Simulation summary

Within r2SCAN+rVV10 with HSE06 band edges, tetragonal NbRu(101) on cubic SrTiO3(110) (remark: this method failed a lab check: a barrier's change between two metals on one substrate) is found to have an n-type barrier height of 0.133 eV and a p-type barrier height of 3.20 eV.
GeHf3C3Sn (Amm2) was studied in PET-OMat-S (machine-learned potential) (remark: doubtful: the cell is unstable against strain in DFT), where its bulk modulus B_0 equals 96 GPa.
La2Cu3Al (P63/mmc) was studied in r2SCAN, where its cell volume per atom equals 19 Å³ per atom.
Cs3AmF8 (I4/mmm) was studied in r2SCAN, where its effective DOS N_v (T = 300 K) equals 6.7e+20 cm^-3, its separation of the two highest valence bands in the VBM spin channel equals 0.50 eV and its depth of the opposite-spin valence-band top below the VBM equals 0.71 eV.
C23H24Cl2CoN5O2P (P1) was studied in r2SCAN+rVV10, where its valence band edge splitting ΔE_v between spin channels equals 0.49 eV and its width of the fully spin-polarized energy window above the CBM equals 0.35 eV.
In2AlVO6 (R3) (evaluated at temperature T = 600 K) was studied in r2SCAN+U, where its a-axis lattice thermal conductivity equals 4.1 W m-1 K-1, its lattice thermal conductivity κ_l in the b direction equals 4.1 W m-1 K-1 and its c-axis lattice thermal conductivity equals 4.3 W m-1 K-1.
CaMnF6 (P312) was studied in r2SCAN+SOC, where its maximum local spin moment equals 2.767 μ_B, its maximum absolute site-resolved orbital moment m_orb equals 0.018 μ_B and its ΔE relative to R-3 equals 5.76 meV per atom.
Within r2SCAN, Mg8Pd2Ag (C2/m) is found to have a reflectance trough wavelength of 710 nm and a R at the reflectance dip of 65 %.
Within r2SCAN+D3(BJ), a sheet of Sn2PtS6 (C2/m) (1 layer) is found to have a conduction-band effective mass of 0.75 m_e.
ScMgPS (Pnma) was studied in r2SCAN+rVV10, where its density equals 2.95 g/cc, its energy above the convex hull of competing phases equals 122 meV per atom and its cohesive energy (E_coh) equals 4.75 eV atom⁻¹.
Zr in place of Ti at the interface of C54-TiSi2(311) on Si(111) (1.3×10¹⁴ per cm²) was studied in HSE06 (remark: the contact is strongly strained; an idealized interface; the same calculation in r2SCAN failed its lab check), where its dopant segregation energy, C54 TiSi2 bulk to interface equals -0.19 eV.
LiCdTeI (R3m) was studied in r2SCAN+rVV10, where its energy above the convex hull equals 52 meV per atom, its cohesive energy (E_coh) equals 2.62 eV atom⁻¹, its density equals 4.59 g/cc and its formation enthalpy with spin-orbit coupling equals -0.878 eV atom⁻¹.
Within rVV10, Zr2Pt2S2Te3Se3 (Cm) is found to have a formation energy of -0.7 eV atom⁻¹.
ordered Al2Se1.5S1.5 (Cm) was studied in optB86b-vdW, where its calculated min. direct gap equals 1.637 eV.
kesterite-type Ag2ZnGeS4 was studied in r2SCAN (remark: without LO-TO splitting), where its highest optical phonon frequency at Γ equals 373 cm-1.
MgBeSe2 (P-4m2) was studied in HSE06+BSE, where its n at 589 nm including e–h interaction equals 2.504.
Sc5AgS8 (F-43m) was studied in PBEsol, where its elastic tensor component C44 equals 27.10 GPa, its ν (Hill average) equals 0.379, its v_L (polycrystal) equals 5.693 km/s, its S-wave velocity of the polycrystalline material equals 2.516 km/s and its Debye temperature (elastic) equals 304.8 K.
Electrons in Ca4SiN4 (P21/c) was studied in r2SCAN + spin-orbit coupling, where its peak thermoelectric power factor per relaxation time at 300 K equals 2.9 ×10¹⁰ W/(m K² s), its peak thermoelectric power factor per relaxation time at 600 K equals 7.4 ×10¹⁰ W/(m K² s) and its peak thermoelectric power factor per relaxation time at 900 K equals 11 ×10¹⁰ W/(m K² s).
Within r2SCAN, Sc5TiAu6 (Immm) is found to have a Ti-projected spin moment magnitude from a calculation with spin-orbit coupling of 1.44 μ_B and a total spin magnetization with SOC of 2.26 μB per formula unit.
When AlTi4N3 (P63/mmc) is measured, the bulk modulus is 185 GPa (sound velocities). Within r2SCAN, Reuss's bound at 300 K, 413 MAX phase AlTi4N3 is found to have a bulk modulus B_0 of 203 GPa.
Fd-3m MgIn2S4(100) on F-43m ZnSe(100) was studied in r2SCAN+rVV10, where its ideal work of separation (W_sep) equals 1.51 J/m^2, its shortest film–substrate distance equals 2.33 Å and its interface dipole equals -0.180 eV.
Within diffusion Monte Carlo on cohesion (with LDA's fixed nodes), Bi2O2(SO3) (P1) is found to have an E_coh (DMC) of 3.93 eV atom⁻¹.
Within r2SCAN+rVV10, Ba3GeS5 (Pnma) (evaluated at temperature T = 300 K) is found to have a third-order force as a percentage of the second-order force for classical thermal displacements of 19, a percentage contribution of four-phonon processes to the scattering of heat-carrying phonons of 9 and a percent of lattice heat conduction due to interband phonon tunneling of 22.
Within r2SCAN+rVV10, Rb2MgUTe4 (P2/m) is found to have a net magnetization of 0.2 μB/atom.
C substituting for N in Zn3WN4 (Pmn21) (site multiplicity 4, Wyckoff letter b, coordinates 0.24, 0.67, 0.62) was studied in r2SCAN with HSE06 band edges (remark: further charges may be stable), where its zero-phonon line for electron capture in charge state 0 equals 2.78 eV, its reorganisation energy λ for electron capture by a centre of charge 0 equals 0.34 eV, its average vibrational quantum for electron capture by a centre of charge 0 equals 67 meV, its lower-bound Huang-Rhys factor for capture of an electron by the defect with charge 0 equals 5.1, its classical activation energy for non-radiative electron capture by a centre of charge 0 equals 4.36 eV and its E_em (radiative e⁻ capture, initial charge 0) equals 2.44 eV.
Within r2SCAN, BaCrNiAs2 (I-4m2) (+3.6% biaxial strain parallel to (100)) (remark: doubtful) is found to have a lowest optical-branch frequency at the BZ center (negative for an imaginary mode) of 69.09 cm-1.
RbMgN3O6 (R3) was studied in PBEsol+D3, where its cell volume per atom equals 12 Å³ per atom.
Sr5In5Sn (P-6m2) was studied in r2SCAN (remark: metallic, and in good metals electrons carry most of the heat), where its bulk-to-shear modulus ratio equals 2.11, its compressional wave velocity equals 3.28 km/s, its v_t equals 1.77 km/s, its average acoustic velocity equals 1.97 km/s, its θ_Debye equals 183 K and its κ_ph,min equals 0.37 W m-1 K-1.
Within r2SCAN+U, the FeIn(BO3)2(01-12) surface (R-3) (terminated by a half layer of O over a half layer of B2O2, a half layer of O and FeIn) is found to have a calculated E_g(surface) of 2.47 eV.
eta-carbide-type Ti4Ni2O was studied in revPBE, where its formation energy equals -1.0 eV atom⁻¹.
Within r2SCAN+rVV10, MgHg2Te3 (Cc) is found to have a Hg 5d electron count per atom (filled states) of 10, a normalized first moment of the occupied Hg 5d projected density of states about the VBM of -6.72 eV, a Te 5s electron count per atom (filled states) of 1.9, a normalized first moment of the occupied Te 5s projected density of states about the VBM of -10.97 eV, a Te 5p electron count per atom (filled states) of 5.0 and a normalized first moment of the occupied Te 5p projected density of states about the VBM of -2.08 eV.
Within PBEsol, V3Nb5 (P4/mmm) (remark: doubtful: two programs disagree under PBEsol) is found to have a refractive index at 589 nm of 3.103, an extinction coefficient k at 589 nm of 3.528 and an extinction coefficient k at 193 nm of 2.581.